Calculated properties

compound	symmetry	method	result
FePtCu₂	P4mm	DFT-HSE06	volume of the unit cell 52.94 Å³; number of atoms in the cell 4
RbMgIn₂Cl₅	Immm	r²SCAN+rVV10	unit cell volume (18 atoms) 524.0 Å³
Ag₂TeS₂Se	Cmc2₁	DFT-HSE06	volume of the unit cell 660.7 Å³; number of formula units Z 4
Ba₃Ag₂Cd₂As₄	P-3m1	WC	volume of the unit cell 293.6 Å³; number of formula units Z 1
V₂WFe	Pmma	DFT-r2SCAN	unit cell volume (8 atoms) 108.3 Å³
MgZnS₂	I-42d	vdW-DF-cx	unit-cell volume 346.3 Å³; number of formula units Z 4
Cs₂Be₂O₃	I2₁3	DFT-HSE06	unit cell volume 520.5 Å³; number of atoms in the cell 28
Sr2HfSnO6	I4/m	DFT-PBEsol	unit cell volume (20 atoms) 267.7 Å³